LAK gives Ga2SSe2 [Cm] (remark: doubtful: it includes the strain energy of another functional's geometry) an E$_f$ of -0.77 eV per atom.

r²SCAN predicts that triclinic Ca₂LaRuO₆ [P1̄, #2] has an E$_f$ of -2.72 eV per atom.

r2SCAN+U predicts that Cs$_2$TlWF$_6$ [Fm-3m] has an E$_f$ of -2.66 eV per atom.

r²SCAN predicts that Sc$_2$N [Fd-3m] has an E$_f$ of -1.42 eV per atom.

SOGGA gives Ba3SrO4 [Cmmm] an E$_f$ of -2.60 eV per atom.

PBEsol predicts that Ga4AlAs5 [Imm2] has an E$_f$ of -0.34 eV per atom.

r²SCAN gives Cu$_2$Cr$_3$NbS$_8$ [C2] an E$_f$ of -0.95 eV per atom.

r²SCAN gives Cu3AuS2 [P1] an E$_f$ of -0.17 eV per atom.

r²SCAN gives Ca3NiGa3Si2 [P-62m] an E$_f$ of -0.48 eV per atom.

r²SCAN gives boron oxide (B$_2$O$_3$) [Pc] an E$_f$ of -2.51 eV per atom. Experiment gives B2O3 (phase not stated) a formation enthalpy of -302 kcal/mol (298 K, crystalline).

r2SCAN+U gives Rb$_3$U$_3$Ge$_2$O$_{13}$ [P-62c] an E$_f$ of -2.82 eV per atom.

OFR2 predicts that TiPt5P [P4/mmm] has an E$_f$ of -0.69 eV per atom.

r²SCAN gives eulytine (bismuth orthosilicate) an E$_f$ of -2.18 eV per atom.

r²SCAN gives Nb2Ta2CN2 [Imm2] an E$_f$ of -0.96 eV per atom.

r2SCAN+U gives CaCu$_2$F$_6$ [C2/m] an E$_f$ of -2.64 eV per atom.

r²SCAN gives scandium digermanide (ScGe$_2$) [Cmcm] an E$_f$ of -0.59 eV per atom.